- Sn2Au2Pd (space group No. 15), neutral Sn_Pd, 30-atom supercell: r2SCAN density of states N(E) averaged over approximately EF ± 0.4 eV 0.339 states/eV per atom
- IrTi8 (space group No. 139): PET-OMat-S (machine-learned potential) (remark: without LO-TO splitting) top zone-centre optical mode 242 cm⁻¹
- TiTa3P6O24 (space group No. 1): r²SCAN+U shifted to the HSE06 gap calculated optical absorption onset relative to Eg 0.04 eV, threshold energy for direct absorption of 10 per micrometer 5.32 eV, absorption coefficient at 589 nm from direct transitions 0.93 per μm, ideal PCE at 0.5 μm absorber thickness (direct transitions only) 13.0 %
- hexagonal V2AlC (0001) deposited on SnSe (100) [Pnma]: r²SCAN+rVV10 (remark: this method failed a lab check: work of separation) separation work 2.85 J/m^2
- AlGaCu2S4 (space group No. 121), conduction-band electrons: r²SCAN+SOC maximum S²σ/τ at room temperature for abs(S) ≥ 100 μV/K 2.0 ×10¹⁰ W/(m K² s), maximum S²σ/τ at 600 K for abs(S) ≥ 100 μV/K 9.0 ×10¹⁰ W/(m K² s), maximum S²σ/τ at 900 K for abs(S) ≥ 100 μV/K 31 ×10¹⁰ W/(m K² s)
- AgCo6P4 (space group No. 187): r2SCAN ρλ product along the least favorable axis 48.3 ×10⁻¹⁶ Ω m²
- C6H16Ga2Cl4N2 (space group P-1): MGGAC calculated direct band gap 5.975 eV
- Zn3Ag2Sr (space group No. 191): r2SCAN electronic DOS at the Fermi energy 0.44 per eV per atom
- IrRuNbMg (space group No. 216): HSE06 bandgap calculated with spin–orbit coupling (SOC) 0.00 eV
- Hf4GaSi (space group I422): r2SCAN heat of formation -0.63 eV/atom
- AlGaAs2 (space group No. 11): HSE06 calculated bandgap energy 0.84 eV
- orthorhombic Te2SO7 (010) deposited on zircon-type ZrSiO4 (110): r²SCAN+rVV10 separation work 0.25 J/m^2, minimum atom–atom distance between film and substrate 2.49 Å, interfacial dipole energy -1.01 eV
- Li3HoEr2Te6 (space group C2/m): HSE06 (remark: 4f levels left out) calculated minimum direct band gap 2.27 eV, bandgap calculated with spin–orbit coupling (SOC) 1.27 eV, calculated SOC-corrected minimum direct gap 2.15 eV
- PaK5O5 (space group No. 12): r2SCAN potassium 3p occupation number per atom 6.0, DOS-weighted average of E − E_VBM over occupied K 3p states -12.73 eV, protactinium 6d occupation number per atom 1.7, DOS-weighted average of E − E_VBM over occupied Pa 6d states -1.94 eV, protactinium 5f occupation number per atom 1.5, DOS-weighted average of E − E_VBM over occupied Pa 5f states -0.94 eV
- AuPd6Ge (space group No. 123): r2SCAN volume-normalised absorption cross-section of a small spherical particle in water over 400–700 nm 17 μm²/μm³, volume-normalised absorption cross-section of a small spherical particle in water over 700–1350 nm 4.6 μm²/μm³
- GaCdAgTe3 (space group No. 20), bands: hse06, direction: fastest, kelvin: 300, field: 20, length: 50: ensemble Monte Carlo (on r²SCAN's valleys corrected by HSE06) electron ⟨v⟩ over the first 50 nm travelled at F = 20 kV/cm 1.85 10⁷ cm/s, longitudinal electron mobility (∥ E, Monte Carlo) 2300 cm2/V·s